Computed values

HSEsol run on Nb7Mo (space group I4/mmm) finished: cell volume V = 273.5 Å³, number of formula units Z = 2
PBE run on L12 Pt3Zn (space group Pm-3m) finished: cell volume V = 60.84 Å³, number of formula units Z = 1
PBE run on SnSi3 (space group P3m1) finished: cell volume V = 95.81 Å³, number of formula units Z = 1
PET-OMat-S (machine-learned potential) run on Co2Ta3Nb3S12 (space group P321) finished: cell volume V = 339.8 Å³, number of formula units Z = 1, volume per atom = 16.99 Å³
r2SCAN run on ScRe3Si8 (space group P4/mmm) finished: cell volume V (12 atoms) = 161.2 Å³, volume per atom = 13.43 Å³
RPBE run on rock-salt PbSe finished: cell volume V (Z = 4) = 249.7 Å³
HSE06 run on Cd4SSeTe2 (space group I-4) finished: cell volume V (16 atoms) = 496.5 Å³
r2SCAN+rVV10 run on FeCrTeO6 (space group P4_2nm) finished: cell volume V (18 atoms) = 189.0 Å³
PBEsol run on HfSn2GeO8 (space group P2/m) finished: cell volume V (12 atoms) = 138.5 Å³
PBE run on Ba2TiNbO6 (space group Fm-3m) finished: cell volume V = 542.1 Å³, number of formula units Z = 4
r2SCAN run on BaCa(SeO4)2 (space group R-3) finished: cell volume V (hexagonal axes) = 541.4 Å³, number of formula units Z = 3
PBEsol run on Sc3Ga2Al3N8 (space group Pm) finished: cell volume V (16 atoms) = 191.2 Å³
r2SCAN+D3(BJ) run on Li3PTe4 (space group I-42m) finished: cell volume V (Z = 2) = 461.4 Å³, volume per atom = 28.83 Å³
r2SCAN+D3(BJ) run on vacancy-ordered double perovskite Rb2PdBr6 finished: cell volume V (Z = 4) = 1106 Å³, volume per atom = 30.72 Å³
r2SCAN+rVV10 run on AgCuI2 (space group I-42d) finished: cell volume V = 485.8 Å³, number of formula units Z = 4, volume per atom = 30.36 Å³
MACE-MPA-0 (machine-learned potential) run on CuCrTe2 (space group R-3m) finished: cell volume V (hexagonal axes) = 330.0 Å³, number of atoms in the cell = 12